First-principles data

Crystal & Symmetry & System & Method & Remark & Result & expt. \\
\hline
MnFe$_{6}$CoRhPt & No. 99 & (001) surface & r²SCAN & - & surface energy per unit area 2.0 J/m^2 & - \\
R-3c PrAlO3(01-12) on R-3m Bi2Te3(0001) & - & - & r²SCAN+rVV10 & - & minimum distance across the interface d$_{min}$ 2.04 Å & - \\
Sc$_{3}$Rh$_{4}$Al & No. 129 & - & r²SCAN with the coupling to phonons & - & r2SCAN electronic specific heat coefficient γ, including any spin-orbit correction 4.76 mJ/(mol K²) & - \\
MoSiC2 & R3m & - & r²SCAN & - & bulk elastic modulus 273 GPa & - \\
SrGa$_{2}$N$_{2}$ & No. 166 & - & r²SCAN's bands fitted to HSE06's (with spin-orbit coupling) & - & E$_{g}$ used (HSE06+SOC) 1.76 eV & - \\
Sc$_{9}$Al$_{3}$N$_{2}$ & No. 164 & - & r²SCAN & - & average phonon frequency of the Sc atoms 201 1/cm; average phonon frequency of the Al atoms 229 1/cm; average phonon frequency of the N atoms 449 1/cm & - \\
Zr$_{2}$Rh$_{3}$Ir$_{3}$ & No. 47 & - & r²SCAN & - & Zr 4d partial density of states at the Fermi level per eV per Zr atom 0.44; Rh 4d partial density of states at the Fermi level per eV per Rh atom 0.56; Ir 5d partial density of states at the Fermi level per eV per Ir atom 0.66 & - \\
Rb$_{2}$AuAsS$_{4}$ & No. 11 & - & r²SCAN+rVV10 & - & effective mass of electrons 0.48 m₀ & - \\
Zr3Cu4Al2 & C2/m & - & r²SCAN & - & bare conduction-electron plasma energy E$_{p}$ 3.00 eV; minimum unscreened ħω_p over polarizations 2.45 eV; energy of the lowest-lying plasmon 14.23 eV; Q$_{LSP}$ (−ε′/ε″) at 633 nm 0.17; solar absorptance α$_{s}$ (opaque) 43 %; visible transmittance T$_{vis}$ at a film thickness of 10 nm 33 % & - \\
YThN$_{2}$ & No. 123 & - & Eliashberg theory (on r²SCAN's linear response, with PBEsol's spin-orbit correction) & - & r2SCAN electronic specific heat coefficient γ, including any spin-orbit correction 3.31 mJ/(mol K²); anisotropic Eliashberg Tc with the r2SCAN functional (incl. SOC correction, if any) 0.3 K; electron-phonon coupling constant λ 0.363; superconducting critical temperature T$_{c}$ (isotropic Migdal–Eliashberg, r2SCAN, with any spin–orbit coupling correction) 0.2 K; intrinsic London penetration depth from r²SCAN, with any correction for spin-orbit coupling 42 nm; coherence length ξ of the defect-free superconductor from r2SCAN, with any correction for spin-orbit interaction 3525 nm & - \\
interface between Co(0001) and diamond-type C(001) & - & - & r²SCAN+rVV10 & this method failed its lab check & work of interfacial separation per unit area 3.70 J/m^2; adhesion work (no more than twice the surface energy of the metal) 3.70 J/m^2; angle of contact 63 deg & Co on C (graphite): work of adhesion = 3.2 J/m² (1773 K, liquid metal, contact angle) \\
CaPdSeO$_{6}$ & No. 149 & - & r²SCAN & - & effective e$_{33}$ along the optimum direction 0.27 C/m²; largest longitudinal piezoelectric charge coefficient 1.7 pC/N; highest shear-mode piezoelectric charge coefficient 3.5 pC/N; absolute value of the hydrostatic piezoelectric modulus d$_{h}$ 0.0 pC/N; maximum longitudinal piezoelectric voltage coefficient 16.3 mV m/N; (k_t²)_max 0.2 % & - \\
Y$_{2}$ScN$_{3}$ & No. 71 & (101) surface, outermost layer YN, subsurface ScN, from the bulk band edges & r²SCAN & - & E$_{vac}$ − E$_{CBM}$ 2.8 eV & - \\
ZrIr & P21/m & - & r²SCAN & - & interband ε$_{2}$ averaged over 800–2500 nm 34 & - \\
Zr$_{2}$PtP & No. 11 & - & r²SCAN & - & Pt–P nearest-neighbor distance 2.53 Å; Zr–P nearest-neighbor distance 2.69 Å; Zr–Pt nearest-neighbor distance 2.73 Å & - \\
TlInRe$_{2}$O$_{8}$ & No. 164 & - & r²SCAN & - & energy above the convex hull 143 meV per atom; cohesive energy 5.10 eV atom⁻¹; mass density 5.02 g/cm3; formation energy with SOC -1.544 eV atom⁻¹ & - \\
Co$_{2}$FeN$_{3}$ & No. 44 & - & r²SCAN & - & average volume per atom 9 Å³/atom & - \\
Zr$_{3}$Te(110) [I$\bar{4}$]/YScO$_{3}$(001) [Pnma] stack & - & - & r²SCAN+rVV10 & this method failed a lab check: work of separation & interface separation energy 2.16 J/m^2 & - \\
Sr$_{3}$MnRuO$_{7}$ & No. 107 & - & r²SCAN+U & - & mass density 5.70 g/cm3 & - \\
CrNiP & No. 62 & - & r²SCAN & - & shear modulus 98.1 GPa; modulus of elasticity in tension 247 GPa; Poisson coefficient 0.26; mass density 6.62 g/cm3; bulk modulus under hydrostatic loading 171 GPa; universal anisotropy 0.10 & - \\
Pt$_{2}$GaSn & No. 62 & - & r²SCAN & - & mean Pt Bader volume 21.3 Å3; mean Ga Bader volume 12.8 Å3; mean Sn Bader volume 17.6 Å3 & - \\
BaAlGeF & No. 129 & - & r²SCAN & - & EFG tensor eigenvalue V$_{zz}$ for Ba -0.34 ×10²¹ V/m²; barium electric field gradient (EFG) asymmetry parameter 0.00; magnitude of e²qQ/h at the Ba site 1.95 MHz; highest nuclear quadrupole resonance frequency of barium 0.976 MHz; EFG tensor eigenvalue V$_{zz}$ for Al -0.29 ×10²¹ V/m²; aluminum electric field gradient (EFG) asymmetry parameter 0.00 & - \\
InAl7N8 & Cm & Al vacancy, site 2a at 0.09 0 0.67 & r²SCAN with HSE06 band edges & - & (−3/−2) CTL above the VBM 2.88 eV; (−3/−2) CTL below the CBM 1.66 eV & - \\
Sc$_{5}$O$_{7}$ & No. 12 & - & r²SCAN & - & shear modulus 93.7 GPa; modulus of elasticity in tension 242 GPa; Poisson coefficient 0.29; mass density 4.27 g/cm3; bulk modulus under hydrostatic loading 193 GPa; universal anisotropy 1.2 & - \\